DFT results

* C14H9IN4O2 (P21): r2SCAN+rVV10 hole effective mass along the b axis 1.2 m0, effective mass of holes at an angle of 9° to [10−1] 4.3 m0, effective mass of holes at an angle of 28° to [101] 7.6 m0
* Al1 Ba2 Li1 O4 (P21/m): r²SCAN hole effective mass along the b axis 2.8 m0, effective mass of holes at an angle of 4° to [101] 5.0 m0